Y4C7 [P21/c], p-type carriers by r2SCAN + SOC (remark: The undoped crystal's own electrons and holes change the coefficient by 10 μV/K or more up to 10¹⁹ per cm³ at 300 K, up to 10²⁰ at 600 K and up to 10²⁰ at 900 K, and the second set's often at heavier doping and lower temperature too. Those values, of which some even have their sign reversed, hang on the gap, and on giving electrons and holes the same relaxation time. r2SCAN usually makes a gap too narrow. HSE06 gives these bands a gap of 0.33 eV) => maximum power factor per unit relaxation time (PF/τ) at 300 K 5.4 ×10¹⁰ W/(m K² s), maximum power factor per unit relaxation time (PF/τ) at 600 K 17 ×10¹⁰ W/(m K² s), maximum power factor per unit relaxation time (PF/τ) at 900 K 29 ×10¹⁰ W/(m K² s)